DFT results

Within EAM (force field), Au₅Pd₄ (I4/mmm, No. 139) is found to have a bulk modulus of 175 GPa.
Within r²SCAN, In₂ZnIr₃ (P4/mmm, No. 123) is found to have a mean atomic volume of 15.7 Å^3/atom.
Within r²SCAN, Sr₂N₂F (C2/c, No. 15) is found to have an elastic stiffness constant C11 of 78.0 GPa, an elastic stiffness constant C12 of 35.7 GPa, an elastic stiffness constant C13 of 41.6 GPa, an elastic stiffness constant C22 of 81.8 GPa, an elastic stiffness constant C23 of 40.0 GPa and an elastic stiffness constant C33 of 126 GPa.
Within r²SCAN, harmonic, ZrN (P6₃/mmc, No. 194) is found to have a minimum optical phonon frequency at q = 0 (r2SCAN, imaginary given as negative) of 181 cm^-1, a r2SCAN frequency of the highest-lying Γ phonon before the LO-TO correction of 625 cm^-1, a minimum r2SCAN phonon frequency at cell-doubling zone-boundary points (negative if imaginary) of 122 cm^-1, a frequency of the most unstable phonon mode from r2SCAN (negative, or 0 if all modes are stable) of 0 cm^-1, a highest frequency in the r²SCAN phonon dispersion of 637 cm^-1 and a mean vibrational frequency from the r²SCAN functional of 351 cm^-1.
AlBa₃Sb₂O₉ (P3̄m1, No. 164) was studied in r²SCAN (remark: metallic, and in good metals electrons carry most of the heat), where its Pugh's ratio B/G equals 1.65, its longitudinal sound velocity equals 6.42 km/s, its transverse elastic wave velocity vt equals 3.72 km/s, its mean sound velocity vm equals 4.13 km/s, its T_Debye equals 516 K and its lower limit of lattice thermal conductivity equals 1.4 W m⁻¹ K⁻¹.
Within r²SCAN+rVV10 shifted to the HSE06 gap, C₁₀H₁₂N₄O (P2/c, No. 13) is found to have a theoretical absorption threshold measured from the band-gap energy of 0.05 eV, an E_onset (direct absorption, α = 10/μm) of 2.75 eV, an α at 589 nm (direct transitions only) of 0.00 per μm and a photovoltaic efficiency limit of a 0.5 μm film from direct optical transitions of 12.5 %.
Within r²SCAN, GaMnCa₂S₅ (Cmc2₁, No. 36) is found to have an E above hull of 70 meV atom⁻¹, an E_coh of 4.30 eV/atom and a D_calc of 3.22 g/cc.
MgSe₂ (R3̄m, No. 166) was studied in r²SCAN, where its m*_DOS (electrons) equals 0.14 mₑ, its effective density of states at the conduction band edge at 300 K equals 1.4e+18 cm^-3, its energy difference between the first and second conduction bands equals 2.74 eV, its hole effective mass equals 0.58 mₑ, its valence band DOS mass equals 3.2 mₑ and its NV (300 K) equals 1.4e+20 cm^-3.
Within r²SCAN, Ti3AlC2 on GaN(0001) is found to have an interfacial energy of -1.70 J m⁻².
Au₄V (I4/m, No. 87) was studied in r²SCAN, where its formation energy per atom equals -0.09 eV/atom.
Within r²SCAN, BiGaV2O8 (P-3m1) is found to have a Pugh's ratio B/G of 3.35, a longitudinal sound velocity of 5.60 km/s, a transverse elastic wave velocity vt of 2.59 km/s, a mean sound velocity vm of 2.92 km/s, a T_Debye of 362 K and a lower limit of lattice thermal conductivity of 1.0 W m⁻¹ K⁻¹.
ThZnN₂ (P6₃/mmc, No. 194) was studied in HSE, where its mean atomic volume equals 18.2 Å^3/atom.
Within r²SCAN+U, CeLiNa₂Br₆ (P2₁/c, No. 14) is found to have a site-projected magnetic moment of Ce of 1.01 μB.
Ga4AlAs3N2 (C2) (at 8 GPa) was studied in GGA-PBEsol, where its min. optical phonon freq. at Γ (imag. as negative) equals 98.34 cm^-1.
Within r²SCAN+U, PuAgF₆ (P3̄1c, No. 163) is found to have an electric field gradient Vzz at Ag of -3.00 ×10²¹ V/m², a quadrupole asymmetry parameter for silver of 0.00, an electric field gradient Vzz at F of 9.09 ×10²¹ V/m² and a quadrupole asymmetry parameter for fluorine of 0.12.
Sn₃AgSr (I4mm, No. 107) was studied in r²SCAN, where its mean atomic volume equals 28.1 Å^3/atom.